DFT results

Sn3SiO8 (P3221) | r2SCAN | total magnetic moment per atom: 0.00 μB per atom
C$_{2}$N$_{2}$Te (Cmce), at 1.5 GPa | PBE0-1/3 | calculated VBM–CBM gap: 5.44 eV